Calculated properties

Cu3Ga4Se8 (space group I-4m2)
functional: r2SCAN+rVV10
unit-cell volume: 663.9 Å³
number of atoms in the cell: 30
volume per atom: 22.13 Å³

KRbI2O6 (space group Pm)
functional: PBEsol
unit cell volume: 175.4 Å³
number of formula units Z: 1